Computed values

* Cs2RbSr2Br7 (I4/mmm, tetragonal): HSE06 calculated band gap 5.28 eV
* Cu2MgGeTe4 (I-42m): MN15 calculated band gap 2.37 eV
* K3ScMo3O12 (Pca2_1, orthorhombic): r2SCAN calculated band gap 4.44 eV
* Rb4AuBr3 (Cmmm): WC calculated band gap 3.44 eV
* Sc2GeO4 (R-3m, rhombohedral): HSE06+D3(BJ) calculated band gap 0.00 eV
* RhPt3 (I4/mmm), (100) surface, 9.7 Å film: HSE12s calculated band gap 0.00 eV
* In2Sn (Fm-3m, cubic), on the lattice of In2Pb: rSCAN calculated band gap 0.00 eV
* NaCdI3 (R-3, rhombohedral), -2% biaxial strain in the (0001) plane: PBEsol+D3(BJ) calculated band gap 2.27 eV
* Y2Pd2Cu15 (R-3m, rhombohedral): r2SCAN calculated band gap 0.00 eV
* LiBaGaO3 (Cmcm): HSE06 calculated band gap 4.89 eV
* LaCuO2 (P63/mmc): DD-RSH-CAM calculated band gap 4.78 eV
* K2Cd(SeO4)2·2H2O (P-1, triclinic): HSE06 calculated band gap 5.22 eV
* SmNiRuGe2 (I-4m2, tetragonal): MVS calculated band gap 0.00 eV
* CsCuTcBr6 (P312): HSE06 calculated band gap 1.44 eV
* CaInAlCl2F4 (C2, monoclinic): r2SCAN calculated band gap 3.96 eV
* C24H20N2O10 (P1): HSE06 calculated band gap 3.26 eV